Ba2TiSnO6 (Fm-3m, no. 225) / r2SCAN+rVV10 / conventional cell volume: 531.2 Å³ / number of atoms in the cell: 40
KAgH2F4 (I422, no. 97) / PBEsol / unit cell volume: 192.6 Å³ / number of formula units Z: 2
BaCuSF (P4/nmm) / r2SCAN+rVV10 / unit cell volume: 149.3 Å³ / number of atoms in the cell: 8
Ba2Mg17 (R-3m, no. 166) / r2SCAN / unit-cell volume (hexagonal axes, Z = 3): 1517 Å³ / volume per atom: 26.62 Å³
ordered Sc0.5Ga0.5N (P3m1, no. 156) / PET-MAD-S 1.6 (machine-learned potential) / unit-cell volume (4 atoms): 51.49 Å³
ordered CdSe0.5Te0.5 (R3m, no. 160) / PET-MAD-S 1.6+D3(BJ) (machine-learned potential) / conventional cell volume (hexagonal axes): 377.2 Å³ / number of atoms in the cell: 12
FrLuS2 (P63/mmc, no. 194) / r2SCAN / volume of the unit cell (Z = 2): 228.6 Å³
Ba5Bi2O2 (Pnma, no. 62) / r2SCAN / unit-cell volume: 1299 Å³ / number of formula units Z: 4
Al3V3N8 (P-6, no. 174) / PET-OMat-S (machine-learned potential) / conventional cell volume (Z = 1): 176.5 Å³ / volume per atom: 12.61 Å³
YTi7N8 (Fm-3m, no. 225) / r2SCAN / unit cell volume (Z = 4): 643.8 Å³
Ge8Cd2SeS5Te4 (Cm, no. 8) / PBEsol / conventional cell volume: 899.0 Å³ / number of atoms in the cell: 40
ordered Zr0.5Hf0.5N (P-6m2, no. 187) / MACE-MPA-0 (machine-learned potential) / unit cell volume (4 atoms): 47.83 Å³
FeNiSn (F-43m, no. 216) / PBEsol / volume of the conventional unit cell: 191.1 Å³ / number of formula units Z: 4
LaZnAl2 (Pnma, no. 62) / r2SCAN / unit cell volume: 356.5 Å³ / number of atoms in the cell: 16
Ag4Sn (R-3m, no. 166) / MACE-MPA-0 (machine-learned potential) / unit cell volume (hexagonal axes): 298.8 Å³ / number of atoms in the cell: 15
Nb5Mn4Ru (P4/mmm, no. 123) / PBEsol / volume of the conventional unit cell (10 atoms): 141.7 Å³ / volume per atom: 14.17 Å³
TaSnS3Se (P3m1, no. 156) / PBE+D3(BJ) / cell volume V: 129.0 Å³ / number of formula units Z: 1
Ca5TaN5 (Pbcm, no. 57) / r2SCAN / cell volume: 714.6 Å³ / number of atoms in the cell: 44
WTaS3Se (P3m1, no. 156) / PBE+D3(BJ) / volume of the conventional unit cell: 112.2 Å³ / number of atoms in the cell: 6
Y4Ga2O (P21/m, no. 11) / r2SCAN / unit-cell volume (Z = 2): 341.6 Å³
RbTlBr3 (C2, no. 5) / r2SCAN+rVV10 / cell volume (40 atoms): 1311 Å³
Ba24Hf5ReO36 (P-3, no. 147) / r2SCANh / conventional cell volume (66 atoms): 1195 Å³
GaAlP2 (R3m, no. 160) / r2SCAN / cell volume V (hexagonal axes): 244.4 Å³ / number of formula units Z: 3 / volume per atom: 20.37 Å³
Y3Ga5O12 (Ia-3d) / MS2 / unit cell volume: 1859 Å³ / number of formula units Z: 8 / volume per atom: 11.62 Å³
CuAuMg6Zn4 (Imm2, no. 44) / PBEsol / unit cell volume (Z = 2): 405.1 Å³
Li3Sr3Ni4N4 (Immm, no. 71) / LDA / volume of the conventional unit cell (Z = 2): 441.3 Å³
GeSi5 (Pmma, no. 51) / r2SCAN+rVV10 / unit-cell volume: 245.3 Å³ / number of atoms in the cell: 12
ordered Mg0.75Cd0.25S (P-43m, no. 215) / r2SCAN / unit cell volume: 185.8 Å³ / number of atoms in the cell: 8
Ta2VFeCo2 (C2/m, no. 12) / MACE-MPA-0 (machine-learned potential) / cell volume V: 160.6 Å³ / number of formula units Z: 2
potassium pentafluorobismuthate(III) (Cmcm, no. 63) / r2SCAN / unit cell volume (Z = 4): 569.0 Å³
SmPdZn (P-62m, no. 189) / r2SCAN / volume of the unit cell: 181.9 Å³ / number of atoms in the cell: 9 / volume per atom: 20.21 Å³
Ni5Al4Si4 (P-43m, no. 215) / r2SCAN / conventional cell volume: 168.0 Å³ / number of formula units Z: 1 / volume per atom: 12.92 Å³